Calculated properties

Crystal, Symmetry, Functional, 46 component of the elastic stiffness tensor in Voigt notation [GPa]
Zr2Se3, "Cc, #9", r²SCAN, 0.3